formula  symmetry  system  functional  remark  result
defect chalcopyrite Ga$_{2}$ZnS$_{4}$  -  interstitial H  DD-RSH-CAM  -  charge-state transition level (−/+) referenced to the VBM 3.01 eV; charge-state transition level (−/+) under the CBM 1.14 eV
RhNbGe  F$\bar{4}$3m  Ge-site C  DFT-HSE06  further charges may be stable  charge-state transition level (0/2+) referenced to the VBM 0.13 eV; charge-state transition level (0/2+) under the CBM 1.21 eV
4H-SiC  -  defect pair of a C self-interstitial and Si-site As  DFT-HSE06  -  charge-state transition level (−/0) referenced to the VBM 2.19 eV; charge-state transition level (−/0) under the CBM 0.95 eV
NbLaNaKO$_{5}$  P4/nmm  La-site Zr  r2SCAN with HSE06 band edges  further charges may be stable  charge-state transition level (0/+) referenced to the VBM 4.40 eV; charge-state transition level (0/+) under the CBM 0.67 eV; charge-state transition level (−/0) referenced to the VBM 4.73 eV; charge-state transition level (−/0) under the CBM 0.34 eV
cassiterite (SnO$_{2}$)  -  defect pair of Sn-site In and Sn-site Al  DFT-HSE06  the host may rearrange around Al_Sn–In_Sn(+1)  charge-state transition level (0/+) referenced to the VBM 0.76 eV; charge-state transition level (0/+) under the CBM 2.08 eV
Cu$_{3}$Tb$_{3}$Sb$_{4}$  I$\bar{4}$3d  interstitial H  DD-RSH-CAM  4f levels left out  charge-state transition level (0/+) referenced to the VBM 0.36 eV; charge-state transition level (0/+) under the CBM 0.00 eV
non-crystalline Y$_{0.4}$O$_{0.6}$  -  O-site F, average over sites  DFT-HSE06  this method failed its lab check; a learned potential made the glass; the carrier often lies away from the defect  charge-state transition level (0/+) referenced to the VBM 4.58 eV; charge-state transition level (0/+) under the CBM 0.62 eV; charge-state transition level (−/0) referenced to the VBM 4.70 eV; charge-state transition level (−/0) under the CBM 0.50 eV; charge-state transition level (−/+) referenced to the VBM 4.64 eV; charge-state transition level (−/+) under the CBM 0.56 eV
BaMo$_{4}$O$_{16}$P$_{2}$  I$\bar{4}$2m  Ba-site Pr  DFT-HSE06  further charges may be stable; 4f levels left out  charge-state transition level (0/+) referenced to the VBM 2.16 eV; charge-state transition level (0/+) under the CBM 1.05 eV; charge-state transition level (−/0) referenced to the VBM 2.84 eV; charge-state transition level (−/0) under the CBM 0.37 eV
monoclinic HfO$_{2}$  P2$_{1}$/c  defect pair of O-site S and Hf-site Mg  DFT-HSE06  Mg_Hf–S_O(+4) may not be converged  charge-state transition level (2+/4+) referenced to the VBM 1.33 eV; charge-state transition level (2+/4+) under the CBM 4.35 eV
AgCaSb  Pnma  Sb-site C  DFT-HSE06  -  charge-state transition level (−/0) referenced to the VBM 0.00 eV; charge-state transition level (−/0) under the CBM 0.42 eV
Ba$_{2}$Ge  Pnma  Ba self-interstitial  DFT-HSE06  further charges may be stable  charge-state transition level (+/2+) referenced to the VBM 0.30 eV; charge-state transition level (+/2+) under the CBM 0.01 eV; charge-state transition level (0/+) referenced to the VBM 0.31 eV; charge-state transition level (0/+) under the CBM 0.00 eV
MoMg$_{3}$N$_{4}$  Pmn2$_{1}$  Mo self-interstitial  r2SCAN with HSE06 band edges  further charges may be stable  charge-state transition level (+/2+) referenced to the VBM 2.58 eV; charge-state transition level (+/2+) under the CBM 1.68 eV; charge-state transition level (0/+) referenced to the VBM 3.21 eV; charge-state transition level (0/+) under the CBM 1.04 eV
ordered Cd$_{0.5}$Zn$_{0.5}$Te  P3m1  Cd-site In  DD-RSH-CAM  -  charge-state transition level (−/+) referenced to the VBM 1.95 eV; charge-state transition level (−/+) under the CBM 0.18 eV
ZrCaNa$_{2}$Si$_{2}$O$_{7}$F$_{2}$  P2$_{1}$/c  Si-site Al, Wyckoff position 4e at (0.35, 0.62, 0.83)  DFT-HSE06  further charges may be stable  charge-state transition level (−/0) referenced to the VBM 0.85 eV; charge-state transition level (−/0) under the CBM 5.88 eV
MgO  Fm$\bar{3}$m  defect pair of O-site N and Mg-site Al  PBE0  Al_Mg–N_O(+4) may not be converged  charge-state transition level (2+/4+) referenced to the VBM 0.52 eV
GaInAg$_{2}$Se$_{4}$  I$\bar{4}$  Ag-on-In antisite defect  DFT-HSE06  -  charge-state transition level (2−/−) referenced to the VBM 0.82 eV; charge-state transition level (2−/−) under the CBM 0.36 eV